First-principles data

- AuAl2 with Ga on 6 of 14 Al sites: r²SCAN ΔV/V on formation from the elements 5.17 %, enthalpy of formation from the elements -0.369 eV/atom, formation energy relative to competing phases 0.0041 eV/atom
- Sc7Zr in Pmm2: r²SCAN hull distance 7 meV atom⁻¹, cohesion energy 4.23 eV per atom, D(EF) 0.85 per eV per atom, bare Sommerfeld coefficient 16.08 mJ/(mol K²), ρ 3.41 g/cm³
- Li2PaPuSe4 in P2/m: r²SCAN hull distance 26 meV atom⁻¹, cohesion energy 4.50 eV per atom, D(EF) 0.36 per eV per atom, bare Sommerfeld coefficient 6.80 mJ/(mol K²), ρ 6.93 g/cm³, formation energy with SOC -1.620 eV per atom
- ordered RuI2.5Br0.5 in Amm2: r2SCAN+rVV10 hull distance 6 meV atom⁻¹, cohesion energy 2.95 eV per atom, D(EF) 0.15 per eV per atom, bare Sommerfeld coefficient 1.44 mJ/(mol K²), ρ 5.95 g/cm³, formation energy with SOC -0.176 eV per atom
- MgCo2Si in P4/mmm: r²SCAN hull distance 60 meV atom⁻¹, cohesion energy 4.17 eV per atom, D(EF) 0.23 per eV per atom, bare Sommerfeld coefficient 2.12 mJ/(mol K²), ρ 6.01 g/cm³
- Li4ZnP2 in R3m: r2SCAN+rVV10, quasi-harmonic to first order, at constant pressure, with the electrons' part, if any Cp(300 K) from r2SCAN 153.3 J/(mol K)
- Zr2V2B3 in C2/m: PBEsol+DMFT Sommerfeld coefficient γ 10.794 mJ/(mol K²)
- ordered CaNi2Sb0.5As1.5 in P-4m2: r²SCAN hull distance 52 meV atom⁻¹, cohesion energy 4.03 eV per atom, D(EF) 0.57 per eV per atom, bare Sommerfeld coefficient 6.75 mJ/(mol K²), ρ 6.44 g/cm³, formation energy with SOC -0.637 eV per atom